Calculated properties

crystal & space group & functional & result \\
\hline
Al₈W & I4/mmm & HSEsol & conventional cell volume (Z = 2) 280.8 Å³ \\
Bi₂AuY₆ & P6̄2m & r2SCAN+rVV10 & unit cell volume (Z = 1) 257.4 Å³ \\
KCsAl2Si2 & P4mm & mBEEF & conventional cell volume (6 atoms) 175.5 Å³ \\
Cd3STe2 & P-3m1 & MS-B86bl & unit cell volume 152.8 Å³; number of formula units Z 1 \\
magnesium metastannate & R32 & r2SCAN+D3(BJ) & unit cell volume (hexagonal axes) 334.1 Å³; number of atoms in the cell 30 \\
Zr₇La₈SrN₁₆ & R3̄m & DFT (r2SCAN) & cell volume (hexagonal axes) 1445 Å³; number of atoms in the cell 96; volume per atom 15.05 Å³ \\
Ga₅Ti₈C₄ & P6̄m2 & DFT (r2SCAN) & cell volume (17 atoms) 237.5 Å³ \\
Ag₂Au₃Ni₃ & Fmm2 & EAM (force field) & cell volume V 479.6 Å³; number of atoms in the cell 32 \\
RuGe & P6₃/mmc & DFT (PBEsol) & unit cell volume 72.53 Å³; number of formula units Z 2 \\
lithium osmate & R3̄c & DFT (PBE) & unit cell volume (hexagonal axes, 30 atoms) 303.3 Å³; volume per atom 10.11 Å³ \\
Ag₇Pt & Fm3̄m & MACE-MPA-0 (machine-learned potential) & unit-cell volume 561.6 Å³; number of formula units Z 4 \\
HCdOF & Pmn21 & hybrid DFT (HSE06) & cell volume V 93.18 Å³; number of atoms in the cell 8 \\